Calculated properties

We ran r²SCAN on Pt₂RhZn₃ [No. 123] and found that its resistivity × MFP, worst axis is 21.5 ×10⁻¹⁶ Ω m².

When NbNi₅Ti₆ [No. 65] is calculated with r²SCAN, the resistivity × MFP, worst axis is 17.5 ×10⁻¹⁶ Ω m².

We ran r²SCAN on IrSi₂Zr₂ [No. 12] and found that its resistivity × MFP, worst axis is 33.1 ×10⁻¹⁶ Ω m².

We ran r²SCAN on Au₂MgZn₃ [No. 71] and found that its resistivity × MFP, worst axis is 13.7 ×10⁻¹⁶ Ω m².

When CuGa₃Sc₄ [No. 166] is calculated with r²SCAN, the resistivity × MFP, worst axis is 18.7 ×10⁻¹⁶ Ω m².

When Al₄Cu₃PdY₂ [No. 115] is calculated with r²SCAN, the resistivity × MFP, worst axis is 16.7 ×10⁻¹⁶ Ω m².

We ran r²SCAN on CrPd₆Sc [No. 123] and found that its resistivity × MFP, worst axis is 17.4 ×10⁻¹⁶ Ω m².

We ran r²SCAN on Fe6GaGe [P4/mmm] and found that its resistivity × MFP, worst axis is 10.4 ×10⁻¹⁶ Ω m² and its degree of spin polarization of the current is 73 %.

When Pt₉SnY₂ [No. 123] is calculated with r²SCAN, the resistivity × MFP, worst axis is 21.6 ×10⁻¹⁶ Ω m².

We ran r²SCAN on YPd4Al3 [R-3m] and found that its resistivity × MFP, worst axis is 19.2 ×10⁻¹⁶ Ω m².

When Y6Sb5Se [C2/m] is calculated with r2SCAN+rVV10, the resistivity × MFP, worst axis is 41.1 ×10⁻¹⁶ Ω m².

We ran r²SCAN on FePtRh [No. 63] and found that its resistivity × MFP, worst axis is 18.7 ×10⁻¹⁶ Ω m² and its degree of spin polarization of the current is 29 %.

When Ba2In4GaGe3 [P-4m2] is calculated with r²SCAN, the resistivity × MFP, worst axis is 335 ×10⁻¹⁶ Ω m².

We ran r²SCAN on CaMgPd2Al2 [P-3m1] and found that its resistivity × MFP, worst axis is 19.0 ×10⁻¹⁶ Ω m².

We ran r²SCAN on In₈La₃Mg₃ [No. 71] and found that its resistivity × MFP, worst axis is 43.7 ×10⁻¹⁶ Ω m².

When CrCuMn₂N [No. 115] is calculated with r²SCAN, the resistivity × MFP, worst axis is 51.1 ×10⁻¹⁶ Ω m².